Calculated properties

When MgSnSeTe in Ima2, No. 46 is calculated with SevenNet-0 (machine-learned potential), the cell volume is 465.3 Å³ and the number of formula units Z is 4.